Within optB88-vdW, monoclinic Br2ClHRb4 in No. 10 is found to have a unit cell volume of 291.4 Å³ and a number of formula units Z of 1.

trigonal Hf3PtS8 in No. 164 was studied in vdW-DF2, where its unit cell volume equals 283.3 Å³, its number of formula units Z equals 1 and its volume per atom equals 23.61 Å³.

Within PBEsol, orthorhombic BrClCu2 in No. 38 is found to have a unit cell volume of 136.6 Å³ and a number of formula units Z of 2.

trigonal F6KLaPb in No. 143 was studied in PBEsol, where its unit cell volume equals 138.0 Å³, its number of atoms in the cell equals 9 and its volume per atom equals 15.33 Å³.

orthorhombic BaGa2Ni in No. 63 was studied in PET-OMat-S (machine-learned potential), where its unit cell volume (Z = 4) equals 360.0 Å³ and its volume per atom equals 22.50 Å³.

Within PBEsol, BeZnTe2 in Pmc21 is found to have a unit cell volume (Z = 2) of 198.6 Å³.

Within r²SCANh, tetragonal MoN2Si in No. 122 is found to have a unit cell volume (Z = 4) of 175.7 Å³.

rhombohedral Ga5Mg in No. 155 was studied in optPBE-vdW, where its unit cell volume (hexagonal axes, Z = 3) equals 352.0 Å³ and its volume per atom equals 19.56 Å³.